Q: What does r²SCAN give for CuF3 (space group Im-3, #204)?
A: The 1D u_rms(Cu) at 0 K is 0.036 Å and the 1D u_rms(F) at 0 K is 0.062 Å.

Q: What does r2SCAN+rVV10 give for KLaTe2 (space group R-3m, #166)?
A: The 1D u_rms(K) at 0 K is 0.065 Å, the 1D u_rms(La) at 0 K is 0.039 Å and the 1D u_rms(Te) at 0 K is 0.042 Å.